Simulation summary

formula; space group; system; theory; result
Cs2SCl4Br2; I4/mmm; -; PBEsol; "lowest q = 0 optical phonon frequency ν_opt (minus sign if imaginary) 43.21 cm-1; mean electronic dielectric constant ε_∞ 3.929; n_∞ (orientational average) 1.982; Δn (n_e − n_o) 0.123"
β-selenium dioxide; -; -0.8% biaxial strain in the (001) plane; rVV10; lowest q = 0 optical phonon frequency ν_opt (minus sign if imaginary) 32.55 cm-1
Hf3S2Se2Te2; P3m1; -1.5% biaxial strain in the (0001) plane; r²SCAN+D3(BJ); lowest q = 0 optical phonon frequency ν_opt (minus sign if imaginary) 16.72 cm-1
CsMg4PAs2; P4/mmm; -; r2SCAN; "lowest q = 0 optical phonon frequency ν_opt (minus sign if imaginary) 44.45 cm-1; mean phonon thermal conductivity κ_ph at a temperature of 300 K 2.469 W m⁻¹ K⁻¹; lattice thermal conductivity perpendicular to the c axis at 300 K 3.252 W m⁻¹ K⁻¹; c-axis κ_lat at 300 K 0.903 W m⁻¹ K⁻¹; direction-averaged lattice contribution to the thermal conductivity at 300 K with every element isotopically pure 2.513 W m⁻¹ K⁻¹"
Cs4RbCuO2Se; P4/mmm; -; MACE-MPA-0 (machine-learned potential); lowest q = 0 optical phonon frequency ν_opt (minus sign if imaginary) 20.69 cm-1
TiZrSSe3; P3m1; on the lattice of TiPtSSe3; rVV10; lowest q = 0 optical phonon frequency ν_opt (minus sign if imaginary) 44.91 cm-1
2H-vanadium ditelluride; -; -; rVV10; lowest q = 0 optical phonon frequency ν_opt (minus sign if imaginary) 21.23 cm-1
Al3PAs2; I-4m2; -; PET-OMat-S (machine-learned potential); "lowest q = 0 optical phonon frequency ν_opt (minus sign if imaginary) 89.84 cm-1; mean phonon thermal conductivity κ_ph at a temperature of 300 K 45.30 W m⁻¹ K⁻¹; lattice thermal conductivity perpendicular to the c axis at 300 K 49.90 W m⁻¹ K⁻¹; c-axis κ_lat at 300 K 36.11 W m⁻¹ K⁻¹; direction-averaged lattice contribution to the thermal conductivity at 300 K with every element isotopically pure 45.30 W m⁻¹ K⁻¹"